DFT results

MgV2O4 [C2/c]
functional: r2SCAN+U shifted to the HSE06 gap
refractive index at long wavelengths: 2.11
electronic permittivity: 4.47
refractive index at 589 nm: 2.24
birefringence at long wavelengths: 0.173
birefringence at 589 nm: 0.270
Abbe number: 8.2